Computed values

Cd1 Mn1 S2 (P-3m1) by PBEsol (remark: not the ground state) => unit cell volume 73.17 Å³, number of atoms in the cell 4
Be1 Ce2 Si3 (P-6m2) by PBE => volume of the unit cell 115.1 Å³, number of atoms in the cell 6
Be4 Fe5 Os1 Si6 (P4/mmm) by PBEsol => unit cell volume (Z = 1) 161.3 Å³
Os4 Ta1 (I4/m) by r2SCAN => unit cell volume 148.4 Å³, number of formula units Z 2
C1 Ge1 Hf1 Zr1 (P-6m2) by PBEsol => conventional cell volume (8 atoms) 126.5 Å³
Fe1 P2 Rh1 Sr1 (I-4m2) by optB88-vdW => volume of the conventional unit cell (Z = 2) 177.2 Å³
Ca1 Ga6 Li3 Ru2 (R3m) by HSE06 => unit cell volume (hexagonal axes) 607.4 Å³, number of atoms in the cell 36
Ga2AlAs3 (Imm2) by PET-OMat-S (machine-learned potential) => cell volume V 284.7 Å³, number of formula units Z 2, volume per atom 23.72 Å³
Ge3 O8 Si1 (C2/m) by PET-OMat-S (machine-learned potential) => cell volume 223.3 Å³, number of formula units Z 2, volume per atom 9.306 Å³
CaTlInBr3Cl (Cm) by optPBE-vdW => volume of the unit cell 479.3 Å³, number of atoms in the cell 14
Au5 La1 Zn1 (I-4m2) by r2SCAN => unit cell volume 274.3 Å³, number of atoms in the cell 14
FeSi-type RuGe by HSE06 => volume of the unit cell 112.5 Å³, number of formula units Z 4
Al3 Ga1 P2 Sb2 (Cm) by PBEsol => unit cell volume 388.9 Å³, number of formula units Z 2, volume per atom 24.30 Å³
Al2 As1 In1 P2 (I-4m2) by SG4 => volume of the unit cell (12 atoms) 271.7 Å³, volume per atom 22.64 Å³
La4 O4 Pb3 Sn1 (I4mm) by HISS => cell volume (Z = 2) 572.8 Å³
Cu6 O4 Zn1 (I222) by r2SCAN+U+rVV10 => conventional cell volume (22 atoms) 268.8 Å³
K1 O3 Ta1 (Pm-3m) by LDA => conventional cell volume 62.18 Å³, number of atoms in the cell 5
magnetite (Fe3O4) (Fd-3m) by SevenNet-0 (machine-learned potential) => unit cell volume 627.3 Å³, number of formula units Z 8
Zr3AlN (Cmcm) by r2SCAN+rVV10 => conventional cell volume 347.6 Å³, number of formula units Z 4
Ag5 Cu1 (Pmmm) by HSE06 => cell volume V (Z = 1) 101.1 Å³, volume per atom 16.85 Å³
As1 B1 In2 P2 (P3m1) by MACE-MPA-0 (machine-learned potential) => unit-cell volume (Z = 1) 134.9 Å³
MgHgS2 (P-4m2) by MACE-MPA-0 (machine-learned potential) => unit cell volume 100.4 Å³, number of formula units Z 1
Al1 F9 Fe2 (P-3m1) by PBE+U => conventional cell volume 166.1 Å³, number of atoms in the cell 12, volume per atom 13.84 Å³
Pb (Fm-3m) by OFR2 => volume of the unit cell (4 atoms) 120.0 Å³, volume per atom 29.99 Å³
Ag1 Au1 Cd2 Cs2 Se4 (C2/m) by PBEsol => cell volume 596.7 Å³, number of atoms in the cell 20
triclinic CuWO4 (P-1) by r2SCAN => volume of the conventional unit cell (Z = 2) 133.6 Å³, volume per atom 11.13 Å³
TaW2 (Fmmm) by r2SCAN => unit-cell volume (12 atoms) 197.6 Å³, volume per atom 16.47 Å³
Cu3 In1 O2 (Cmme) by MACE-MPA-0 (machine-learned potential) => unit cell volume (Z = 4) 378.6 Å³, volume per atom 15.78 Å³
Fe1 V6 W1 (Amm2) by PBEsol => volume of the conventional unit cell 205.1 Å³, number of atoms in the cell 16, volume per atom 12.82 Å³
Ta6 W1 (R-3) by PBEsol => unit-cell volume (hexagonal axes) 364.1 Å³, number of atoms in the cell 21
Ag3 Nb1 Se1 Te3 (Ima2) by r2SCAN => cell volume V (32 atoms) 1029 Å³
Ag1 Ge1 Li1 Te4 Zn1 (I-4) by r2SCAN => unit-cell volume (16 atoms) 479.8 Å³